When Ba2AgAl4Si3 (P-4m2) is calculated with r²SCAN, the optical absorption per unit volume of a small spherical particle in water between 400 and 700 nm is 13 μm²/μm³ and the optical absorption per unit volume of a small spherical particle in water between 700 and 1350 nm is 5.1 μm²/μm³.
When the (001) surface of Ca2Fe2Ge2C (C2/m) (ending in CaGe over Fe) is calculated with r²SCAN, the vacuum work function is 3.08 eV.
When As₄Y₃Zr (Cmmm, No. 65) is calculated with PET-OMat-S (machine-learned potential), the Hill-averaged shear modulus G_H is 53.27 GPa, the modulus of elasticity (Hill average) is 132.0 GPa, the Poisson's ratio (Voigt–Reuss–Hill average) is 0.239, the longitudinal sound velocity v_l (polycrystalline) is 5.161 km/s, the polycrystalline transverse sound velocity is 3.023 km/s and the elastic Debye temperature θ_D is 348.8 K.
When electrons in MgS (P63mc) is calculated with r²SCAN + SOC, the 600 K Seebeck coefficient when doped to 1e+18 carriers per cubic centimeter is -422 μV/K, the 600 K Seebeck coefficient when doped to 1e+19 carriers per cubic centimeter is -232 μV/K and the 600 K Seebeck coefficient when doped to 1e+20 carriers per cubic centimeter is -89 μV/K.
When a vacant oxygen site (Va_O) in o-O₅P₂ (16b site (0.08, 0.31, 0.02), under growth conditions most favorable to the defect) is calculated with r²SCAN with HSE06 band edges (remark: further charges may be stable), the energy of defect formation with the Fermi level at the gap centre is 0.33 eV.
We ran r²SCAN on Zn2InSbO6 (R3) and found that its electron mass m* in the basal (ab) plane is 0.24 m_0 and its m_e* along c is 0.23 m_0.
When Al₂Ca₆O (C2/m, No. 12) is calculated with MACE-MPA-0 (machine-learned potential), the Hill-averaged shear modulus G_H is 10.33 GPa, the modulus of elasticity (Hill average) is 28.03 GPa, the Poisson's ratio (Voigt–Reuss–Hill average) is 0.357, the longitudinal sound velocity v_l (polycrystalline) is 4.689 km/s, the polycrystalline transverse sound velocity is 2.209 km/s and the elastic Debye temperature θ_D is 246.5 K.
When Co₂Sb₃Te (Pm, No. 6) is calculated with r²SCAN, the R(450 nm) is 54 %, the R(550 nm) is 53 %, the R(633 nm) is 51 % and the R(650 nm) is 50 %.
We ran HSE on AlCrO₆Rh (P4₂nm, No. 102) and found that its calculated E_g is 0.21 eV.
We ran r²SCAN on EuCmV₂O₈ (I4̄m2, No. 119) and found that its volume is 14.1 Å3/atom.
We ran r²SCAN on C15 MgZn2 (Fd-3m) and found that its D(E_F) is 0.18 per eV per atom.
We ran r²SCAN+rVV10 on a KMgF₃(110)/GdTaO₄(001) stack and found that its separation work is 1.34 J m-2, its d_min (film–substrate) is 2.06 Å and its interface dipole potential step ΔV is -0.633 eV.
We ran r²SCAN+rVV10 on Ca₂Se₃Sr (P3̄m1, No. 164) (at a temperature of 600 K) and found that its lattice thermal conductivity is 4.3 W m⁻¹ K⁻¹, its isotopically pure κ_ph is 4.4 W m⁻¹ K⁻¹, its κ_ph with boundary scattering for 100 nm grains is 3.4 W m⁻¹ K⁻¹, its phonon thermal diffusivity is 2.9 mm²/s, its isochoric heat capacity per unit volume is 1.50 MJ/(m³ K) and its heat-capacity-weighted anharmonic phonon linewidth as a percentage of frequency is 2.1.
We ran r²SCAN on CFe₂Ge₂LaY (Cm, No. 8) (+1% [100] uniaxial strain, lateral dimensions fixed) and found that its average nearest-neighbor distance is 2.195 Å, its shortest bond length from La to its first coordination sphere is 2.726 Å and its first-shell La bond distance (max.) is 2.726 Å.
When LaSbSrTe (R3m, No. 160) is calculated with r²SCAN (remark: signs depend on the cell's orientation), the second-order nonlinear coefficient d22 is 23.2 pm/V, the second-order nonlinear coefficient d33 is 12.8 pm/V and the second-order nonlinear coefficient d31 is -7.90 pm/V.
We ran r²SCAN+rVV10 with HSE06 band edges on monolayer PtSeS stacked on monolayer MoSTe (remark: unreliable, as it has next to no gap) and found that its conduction band discontinuity ΔE_c (positive if higher in the top layer) is -0.997 eV.
When Y6Pd16Al7 (Fm-3m) is calculated with r²SCAN, the formation enthalpy is -0.95 eV/atom.
We ran r²SCAN+U on FeP2O7 (P21/m) and found that its Fe 3d PDOS at E_F (states/eV/Fe atom) is 0.074, its P 3p PDOS at E_F (states/eV/P atom) is 0.006 and its O 2p PDOS at E_F (states/eV/O atom) is 0.52.
When Ag2AuSiS4 (I-42m) is calculated with r²SCAN, the Ag 4d PDOS at E_F (states/eV/Ag atom) is 0.43, the Au 5d PDOS at E_F (states/eV/Au atom) is 0.98, the Si 3p PDOS at E_F (states/eV/Si atom) is 0.053 and the S 3p PDOS at E_F (states/eV/S atom) is 0.94.
When monolayer GaTe on Sb(01-12) is calculated with r²SCAN+rVV10 with HSE06 band edges (remark: this method failed a lab check: a barrier's change between two contacts, against spectra), the φ_Bn is 0.726 eV and the φ_Bp is 1.397 eV.
When CuC₄N₂H₄Cl₂ (C2/m, No. 12) is calculated with r²SCAN+rVV10, the magnetic moment is 0.00 μB per atom.
We ran GGA-PBEsol on CdCl₆CsGa (P312, No. 149) and found that its formation enthalpy is -1.36 eV/atom.
When Ga₂Se₂Te₂Zn (P1, No. 1) is calculated with r²SCAN+rVV10 and r²SCAN, the strongest IR peak position is 197 cm-1, the integrated IR intensity (strongest peak) is 212 km/mol, the combined IR intensity of all vibrational modes is 1260 km/mol and the highest LO frequency of the IR-active modes is 259 cm-1.
We ran r²SCAN+U on hexagonal CsF₃Ni (P6₃/mmc, No. 194) and found that its mass density is 4.69 g cm⁻³ and its decomposition energy (negative if stable) is 8 meV/atom.
We ran r²SCAN on GaIr₂Mg (Fm3̄m, No. 225) and found that its plasma frequency is 7.12 eV, its rms Fermi velocity ⟨v_F²⟩^(1/2) is 10.9 ×10⁵ m/s and its ρλ is 10.7 ×10⁻¹⁶ Ω m².
We ran r²SCAN on InNb₂Rh₃ (P4/mmm, No. 123) and found that its maximum ρλ over the transport axes is 11.3 ×10⁻¹⁶ Ω m².
We ran r²SCAN on O₅Ru₂ (C2/m, No. 12) and found that its energy above the hull (EAH) is 91 meV/atom, its energy of cohesion is 4.77 eV/atom and its mass density is 5.38 g cm⁻³.
We ran r²SCAN on Al₃CuRh₄ (Pmmm, No. 47) and found that its shear modulus μ is 102 GPa, its Young modulus is 264 GPa, its lateral contraction ratio ν is 0.29, its mass density is 8.85 g cm⁻³, its bulk modulus under hydrostatic loading is 214 GPa and its universal anisotropy factor A_U is 0.39.
We ran r²SCAN on ordered ZnGa₁.₅Al₀.₅ (P2₁/m, No. 11) and found that its D(E_F) is 0.22 per eV per atom.
When LuO₁₉Ta₇ (P6̄c2, No. 188) is calculated with r²SCAN, the volume is 12.3 Å3/atom.
We ran r²SCAN+rVV10 on C₈H₂₄Cl₄N₂Pb (Cmc2₁, No. 36) and found that its mass density is 1.98 g cm⁻³.
We ran r²SCAN on AgSSc₂ (Cmcm, No. 63) and found that its interband ε_2 at 3 eV is 7.3 and its interband ε_2 at 5 eV is 5.2.